Calculated properties

FeOsZn (P4/nmm, no. 129) by r2SCAN => net magnetic moment μ 0.00 μB/atom
BeAlON (R3m) by HSE06 => net magnetic moment μ 0.00 μB/atom
ScCrF6 (Fm-3m, no. 225) by r2SCAN+U => net magnetic moment μ 0.00 μB/atom
Sr2VS4 (I4/mmm, no. 139) by MGGAC => net magnetic moment μ 0.14 μB/atom
Tl2ScPuSe4 (P2/m) by r2SCAN+rVV10 => net magnetic moment μ 0.00 μB/atom
MnVO(PO4) (P-1) by r2SCAN+U => net magnetic moment μ 0.00 μB/atom
SrAu5Al2As (R3m, no. 160) by r2SCAN => net magnetic moment μ 0.00 μB/atom
K2UI8 (C2/m, no. 12) by r2SCAN+rVV10 => net magnetic moment μ 0.00 μB/atom
Mn2Co3NiAu2N (Fmm2, no. 42), -1.5% biaxial strain parallel to (001) by HSE06 => net magnetic moment μ 1.59 μB/atom
RbKBaYSe3I (P21/m, no. 11) by r2SCAN => net magnetic moment μ 0.00 μB/atom
Gd7MnSc8O16 (R-3m, no. 166) by r2SCAN (remark: the magnetic order is undecided) => net magnetic moment μ 0.38 μB/atom
NaCa2PuF8 (I4/mmm, no. 139) by r2SCAN+U => net magnetic moment μ 0.42 μB/atom
VCr3 (Fm-3m) by OFR2 => net magnetic moment μ 0.00 μB/atom
Na2PaNp2Se6 (C2/m) by r2SCAN+rVV10 => net magnetic moment μ 0.00 μB/atom
ZrSi2O6 (C2/c, no. 15) by r2SCAN => net magnetic moment μ 0.00 μB/atom
Cr2NiPt9 (P4/mmm, no. 123) by r2SCAN => net magnetic moment μ 0.00 μB/atom
ordered MnTe0.75Se0.25 (P-6m2, no. 187) by r2SCAN => net magnetic moment μ 0.00 μB/atom
tetradymite-type Sb2Te2Se (R-3m) by r2SCAN+D4 => net magnetic moment μ 0.00 μB/atom
Hf2TiN3 (P-3m1) by r2SCAN => net magnetic moment μ 0.00 μB/atom
Heusler TiFe2Al by WC => net magnetic moment μ 0.23 μB/atom; vs measured: TiFe2Al (phase not stated): saturation moment per atom = 0.0275 μB (4.2 K)
ordered Hg0.2Zn0.8Te (R3m, no. 160) by HSE06+D3 => net magnetic moment μ 0.00 μB/atom
Sc6CN2 (C2/m, no. 12) by r2SCAN => net magnetic moment μ 0.00 μB/atom
orthorhombic dicobalt phosphide by r2SCAN => net magnetic moment μ 0.00 μB/atom
MnIn2SnO6 (R3, no. 146) by r2SCAN+U => net magnetic moment μ 0.00 μB/atom
CaMnPa2O8 (Cmmm, no. 65) by r2SCAN => net magnetic moment μ 0.00 μB/atom
KOsH2Cl8 (P-1, no. 2) by r2SCAN+rVV10 => net magnetic moment μ 0.00 μB/atom
CaEuRh2In4 (Amm2, no. 38) by r2SCAN => net magnetic moment μ 0.00 μB/atom
Sc3FeB7 (Cmcm) by r2SCAN => net magnetic moment μ 0.03 μB/atom
Li4RhIn (P21/m, no. 11) by r2SCAN => net magnetic moment μ 0.00 μB/atom
Mg2MnTaO6 (P21/m, no. 11) by r2SCAN+U => net magnetic moment μ 0.00 μB/atom
BiAlRhO6 (P-31c, no. 163) by r2SCAN => net magnetic moment μ 0.11 μB/atom
uranous-uranic oxide (U3O8) (P-31m, no. 162), under +1.8% shear between [1-100] and [11-20] by PBEsol => net magnetic moment μ 0.18 μB/atom